- orthorhombic HfNbTa4Si12 [I222]: r2SCAN volume of the conventional unit cell 528.3 Å³, number of atoms in the cell 36, volume per atom 14.68 Å³
- KLaSn2O6 [P4/mmm]: PBEsol volume of the conventional unit cell (10 atoms) 134.0 Å³, volume per atom 13.40 Å³
- monoclinic GaAlTe3 [Cc]: r2SCAN volume of the conventional unit cell 647.0 Å³, number of atoms in the cell 20, volume per atom 32.35 Å³
- WC-type MoP: LDA volume of the conventional unit cell (2 atoms) 27.85 Å³
- monoclinic InPS [C2/m]: rev-vdW-DF2 volume of the conventional unit cell (12 atoms) 298.8 Å³
- orthorhombic Ag3Cu2NiSn2 [Amm2]: PBEsol volume of the conventional unit cell (16 atoms) 254.0 Å³
- orthorhombic GaVSiO5 [Pnma]: HSE06 volume of the conventional unit cell (Z = 4) 367.7 Å³
- orthorhombic CoNiGe2 [Pmm2]: PBE volume of the conventional unit cell 52.39 Å³, number of atoms in the cell 4, volume per atom 13.10 Å³
- orthorhombic YAl3N4 [Cmmm]: r2SCAN volume of the conventional unit cell (Z = 2) 159.3 Å³
- tetragonal Au2In3Sn [P-4m2]: HSE06 volume of the conventional unit cell (Z = 1) 145.1 Å³, volume per atom 24.18 Å³
- hexagonal CsBaAs [P63/mmc]: r2SCAN+rVV10 volume of the conventional unit cell 214.2 Å³, number of formula units Z 2, volume per atom 35.70 Å³
- Ti8Fe3Ag [P4/mmm]: HSE12s volume of the conventional unit cell (Z = 1) 178.8 Å³
- hexagonal BaPb2I3Cl3 [P-6]: HSE06+D3 volume of the conventional unit cell (Z = 1) 270.9 Å³
- AgBiP2Se6 [R-3]: r2SCAN+rVV10 volume of the conventional unit cell (hexagonal axes, 60 atoms) 1540 Å³
- orthorhombic Cs3RbOBr2 [Immm]: AM05 volume of the conventional unit cell 554.1 Å³, number of atoms in the cell 14
- tetragonal AgTi3 [I4/mmm]: PBE volume of the conventional unit cell 137.4 Å³, number of atoms in the cell 8
- half-Heusler ScAuSn: r2SCAN volume of the conventional unit cell 280.3 Å³, number of formula units Z 4, volume per atom 23.36 Å³
- cubic Pd3Zn [Fm-3m]: PBEsol volume of the conventional unit cell (Z = 4) 229.5 Å³
- cubic BaPb3Se4 [Pm-3m]: PBEsol volume of the conventional unit cell 241.5 Å³, number of formula units Z 1
- orthorhombic HgSiSe3 [C2221]: r2SCAN+rVV10 volume of the conventional unit cell 537.0 Å³, number of atoms in the cell 20
- orthorhombic RbAuS2 [Pmmm]: TPSS volume of the conventional unit cell (Z = 1) 118.0 Å³
- tetragonal Cd3ZnSe4 [I-42m]: LDA volume of the conventional unit cell (16 atoms) 415.5 Å³
- monoclinic KBr2Cl [C2/m]: r2SCAN+rVV10 volume of the conventional unit cell (Z = 4) 541.8 Å³
- tetragonal SnO2 [P42/nmc]: BLYP volume of the conventional unit cell (Z = 2) 75.77 Å³